Q: What does DFT (PBEsol) give for Hg2SiSeS3 (space group P1)?
A: The volume of the unit cell (7 atoms) is 162.8 Å³ and the volume per atom is 23.25 Å³.

Task: estimate the PET-OMAD-S (machine-learned potential) result for In4AsPSb2 (space group I-4).
Answer: volume of the unit cell 486.2 Å³, number of formula units Z 2 and volume per atom 30.39 Å³

Task: estimate the r2SCAN+rVV10 result for Ra<sub>3</sub>SeS<sub>2</sub> (space group P-3m1, trigonal).
Answer: volume of the unit cell (6 atoms) 221.3 Å³ and volume per atom 36.88 Å³

Q: What does r2SCAN+U give for Cr<sub>8</sub>O<sub>21</sub> (space group P1, triclinic)?
A: The volume of the unit cell (29 atoms) is 462.5 Å³.

Q: What does r2SCAN meta-GGA give for ZrLu<sub>2</sub>P<sub>3</sub> (space group I4/mmm, tetragonal)?
A: The volume of the unit cell is 239.5 Å³ and the number of atoms in the cell is 12.

Task: estimate the r2SCAN+rVV10 result for wurtsalt ZrZnN<sub>2</sub>.
Answer: volume of the unit cell (Z = 1) 48.76 Å³ and volume per atom 12.19 Å³

Q: What does r2SCAN meta-GGA give for Pt<sub>8</sub>Sc<sub>3</sub>Ca (space group R3m, rhombohedral)?
A: The volume of the unit cell (hexagonal axes, 36 atoms) is 636.5 Å³.

Q: What does DFT (PBE) give for vanadium dioxide (VO<sub>2</sub>) (space group I4/mmm, tetragonal)?
A: The volume of the unit cell (24 atoms) is 271.8 Å³.

Task: estimate the r2SCAN+rVV10 result for Mg<sub>3</sub>K<sub>2</sub>GeAs<sub>4</sub> (space group C222, orthorhombic).
Answer: volume of the unit cell 516.8 Å³ and number of formula units Z 2

Task: estimate the r2SCAN meta-GGA result for SrCu2Al2 (space group I4/mmm).
Answer: volume of the unit cell 191.2 Å³ and number of atoms in the cell 10

Q: What does PET-OMat-S (machine-learned potential) give for Al<sub>3</sub>AgFeMn (space group I4/mmm, tetragonal)?
A: The volume of the unit cell (Z = 4) is 332.8 Å³.

Task: estimate the r2SCAN meta-GGA result for SnSiGe<sub>2</sub> (space group Fmm2, orthorhombic).
Answer: volume of the unit cell 421.4 Å³ and number of formula units Z 4

Task: estimate the r2SCAN meta-GGA result for In<sub>4</sub>Ag<sub>8</sub>La (space group I4/mcm, tetragonal).
Answer: volume of the unit cell (52 atoms) 1113 Å³ and volume per atom 21.41 Å³

Q: What does r2SCAN0 give for AuSrSi<sub>3</sub> (space group I4mm, tetragonal)?
A: The volume of the unit cell is 191.8 Å³ and the number of atoms in the cell is 10.

Q: What does DFT (PBEsol) give for GaCuPdLa (space group R3m, rhombohedral)?
A: The volume of the unit cell (hexagonal axes) is 235.5 Å³, the number of formula units Z is 3 and the volume per atom is 19.63 Å³.

Q: What does r2SCAN meta-GGA give for Al<sub>4</sub>InN<sub>4</sub>As (space group I-4, tetragonal)?
A: The volume of the unit cell is 265.1 Å³ and the number of formula units Z is 2.

Task: estimate the r2SCAN meta-GGA result for CrNiP2 (space group P21/m).
Answer: volume of the unit cell (Z = 2) 97.60 Å³

Task: estimate the r2SCAN meta-GGA result for Pd<sub>16</sub>Ni<sub>2</sub>B<sub>3</sub> (space group C2/m, monoclinic).
Answer: volume of the unit cell 574.6 Å³ and number of formula units Z 2

Q: What does WC give for AlPO4 (space group I-4)?
A: The volume of the unit cell is 190.2 Å³ and the number of atoms in the cell is 12.

Task: estimate the DFT-LDA result for soda niter (sodium nitrate).
Answer: volume of the unit cell (hexagonal axes) 341.1 Å³, number of formula units Z 6 and volume per atom 11.37 Å³

Task: estimate the DFT (PBEsol) result for PbAg<sub>2</sub>GeTe<sub>4</sub> (space group Ama2, orthorhombic).
Answer: volume of the unit cell 952.6 Å³ and number of formula units Z 4

Task: estimate the PET-OMat-S (machine-learned potential) result for orthorhombic palladium monogermanide.
Answer: volume of the unit cell (Z = 4) 133.0 Å³ and volume per atom 16.63 Å³

Q: What does rVV10 give for CBr<sub>2</sub>S<sub>4</sub> (space group Pna2<sub>1</sub>, orthorhombic)?
A: The volume of the unit cell (Z = 4) is 668.3 Å³.

Q: What does HISS+SOC give for SnCuCa (space group P4/nmm, tetragonal)?
A: The volume of the unit cell is 141.6 Å³, the number of atoms in the cell is 6 and the volume per atom is 23.60 Å³.

Q: What does HSE06 hybrid DFT give for Ga<sub>2</sub>Au<sub>3</sub>Ni<sub>3</sub> (space group Pmmm, orthorhombic)?
A: The volume of the unit cell (8 atoms) is 111.8 Å³.

Task: estimate the PET-OMAD-S+D3(BJ) (machine-learned potential) result for Na3YCl6 (space group R-3).
Answer: volume of the unit cell (hexagonal axes, Z = 3) 751.9 Å³

Task: estimate the DFT (PBEsol) result for lanthana (La<sub>2</sub>O<sub>3</sub>) (space group Pnma, orthorhombic).
Answer: volume of the unit cell (20 atoms) 308.4 Å³ and volume per atom 15.42 Å³

Task: estimate the WC result for OsPbPAs (space group P3m1, trigonal).
Answer: volume of the unit cell 94.65 Å³, number of formula units Z 1 and volume per atom 23.66 Å³

Task: estimate the DFT (PBEsol) result for HgSnS (space group P3m1).
Answer: volume of the unit cell 73.80 Å³ and number of atoms in the cell 3

Q: What does r2SCAN meta-GGA give for MgScO(BO3) (space group Pmc21)?
A: The volume of the unit cell is 286.7 Å³ and the number of atoms in the cell is 28.

Task: estimate the r2SCAN+rVV10 result for NaLiZnTe2 (space group I-4m2).
Answer: volume of the unit cell (Z = 2) 261.3 Å³ and volume per atom 26.13 Å³

Task: estimate the SevenNet-l3i5 (machine-learned potential) result for NaIBr2 (space group R-3m).
Answer: volume of the unit cell (hexagonal axes, 12 atoms) 454.9 Å³ and volume per atom 37.90 Å³